Calculated properties

DFT-HSE06 predicts that NaAuC2(110) (space group P4/mmm, No. 123) (7.9 Å thick film) has a calculated smallest direct gap of 2.501 eV.
DFT-HSE06 predicts that Pb in place of Ge or Si at the interface of Si on Si0.75Ge0.25(001) (1.66×10¹⁴ per cm²) (remark: the alloy is an ordered stand-in) has an energy relative to the main interface site (in place of Si, in the interior of Si0.75Ge0.25) of 0.02 eV, an energy relative to the main interface site (in place of Si, in the first atomic layer of Si0.75Ge0.25) of 0.01 eV, an energy relative to the main interface site (in place of Si, in the second atomic layer of Si) of 0.00 eV and an energy relative to the main interface site (in place of Si, in the interior of Si) of 0.03 eV.
evGW@r2SCAN gives SrO2 (space group Cmcm) a calculated widest gap near the Fermi level of 6.224 eV and a calculated gap between filled and empty levels of 6.224 eV.
DFT-HSE06 predicts that PtSnSe3 (space group C2/m) (+1.8% shear strain between [100] and [010]) has a calculated band gap of 1.6 eV.
PET-OMAD-S (machine-learned potential) predicts that NaAgCdSeS (space group P3m1, No. 156) (superlattice period 2 + 2) has a formation energy of -0.6 eV per atom.
HSE06, corrected for spin-orbit coupling gives BiVO2(SeO3)2 (space group P21/c) (remark: it relaxed far from the starting structure) a calculated least direct gap of 3.86 eV.
r2SCAN+rVV10 with HSE06 band edges gives HfO2 (001) [P4_2/nmc] with a Mo (100) [Im-3m] overlayer (remark: this method failed a lab check: a barrier's change between two metals on one substrate) an electron barrier of 1.77 eV and a hole barrier of 4.53 eV.
DFT-r2SCAN gives YFe2Ga3 (space group Cmcm, No. 63) a formation energy of -0.3 eV per atom.
DFT-HSE06 predicts that Ba2Ag2Pd2Sb3 (space group I-4m2, No. 119) has a volume of 27 Å³ per atom.
DFT-r2SCAN gives Rb2LiTbCl6(111) (space group Fm-3m, No. 225) a surface energy of 0.2 J/m².
DFT-r2SCAN gives ordered W0.25Mo0.75Se2 (space group P-6m2, No. 187) a Frohlich binding (hole) of 1 meV and a Frohlich binding (electron) of 1 meV.
DFT-HSE06 gives Li2Co(PO4)F (space group Pnma, No. 62) a calculated least direct gap of 4.86 eV.
DFT-r2SCAN gives the C–vacancy complex (C_N–V_B) in h-boron nitride (space group P6_3/mmc, No. 194) (remark: C_N–v_B(0) can rearrange into a lower defect; C_N–v_B can rearrange into a lower defect) a metastable transition level above valence band (0/-1) of 2.07 eV.
DFT-HSE06 predicts that Sr3H5F (space group Cmcm, No. 63) has a calculated band gap of 2.5 eV.
DFT-r2SCAN predicts that Pa2BeB10 (space group P4/mmm, No. 123) has a calculated band gap of 0.0 eV.
G0W0 with spin-orbit coupling gives Cd6InSb4I3 (space group I-4m2, No. 119) a calculated band gap of 0.9 eV.